compound & symmetry & theory & result \\
\hline
hexagonal ordered Zr$_{0.25}$Ti$_{0.75}$B$_{2}$ & P6/mmm, no. 191 & DFT (r2SCAN) & density 4.97 g/cm³; energy above competing phases 14 meV/atom; cohesive energy 6.86 eV/atom; states at Fermi level 0.12 per eV per atom \\
rhombohedral ZnSiN$_{2}$ & R$\bar{3}$m, no. 166 & RPA@r2SCAN & formation energy -0.5 eV per atom \\